formula  space group  functional  result
HfTiRh2  P4/mmm  DFT (r2SCAN)  mean Bader basin volume (Hf) 12.8 Å³; mean Bader basin volume (Ti) 10.1 Å³; mean Bader basin volume (Rh) 20.5 Å³
CaCuAl  Pnma  DFT (r2SCAN)  mean Bader basin volume (Ca) 14.2 Å³; mean Bader basin volume (Cu) 26.3 Å³; mean Bader basin volume (Al) 18.7 Å³
Mg14NiAlO16  Pmmm  r2SCAN+U  mean Bader basin volume (Mg) 4.5 Å³; mean Bader basin volume (Ni) 10.9 Å³; mean Bader basin volume (Al) 3.3 Å³; mean Bader basin volume (O) 13.8 Å³
Zr6VRh5  Immm  DFT (r2SCAN)  mean Bader basin volume (Zr) 14.1 Å³; mean Bader basin volume (V) 15.3 Å³; mean Bader basin volume (Rh) 22.9 Å³
BaCaGe  Pnma  DFT (r2SCAN)  mean Bader basin volume (Ba) 32.3 Å³; mean Bader basin volume (Ca) 16.8 Å³; mean Bader basin volume (Ge) 51.0 Å³
Cd3ZnO4  Pmn2_1  DFT (r2SCAN)  mean Bader basin volume (Cd) 17.2 Å³; mean Bader basin volume (Zn) 11.0 Å³; mean Bader basin volume (O) 14.3 Å³
Mo12Ga2AlSi  Pmmm  DFT (r2SCAN)  mean Bader basin volume (Mo) 15.8 Å³; mean Bader basin volume (Ga) 13.5 Å³; mean Bader basin volume (Al) 8.3 Å³; mean Bader basin volume (Si) 14.9 Å³
LaY3  R-3m  DFT (r2SCAN)  mean Bader basin volume (La) 37.3 Å³; mean Bader basin volume (Y) 34.0 Å³
In4GaS6  Cc  r2SCAN+rVV10  mean Bader basin volume (In) 21.4 Å³; mean Bader basin volume (Ga) 12.3 Å³; mean Bader basin volume (S) 30.1 Å³
BaIrAs2  Cmcm  DFT (r2SCAN)  mean Bader basin volume (Ba) 25.0 Å³; mean Bader basin volume (Ir) 21.6 Å³; mean Bader basin volume (As) 22.6 Å³
Ti3Rh2  P4/mmm  DFT (r2SCAN)  mean Bader basin volume (Ti) 11.7 Å³; mean Bader basin volume (Rh) 20.3 Å³
BaRh2P4  I4/mmm  DFT (r2SCAN)  mean Bader basin volume (Ba) 24.4 Å³; mean Bader basin volume (Rh) 19.0 Å³; mean Bader basin volume (P) 17.5 Å³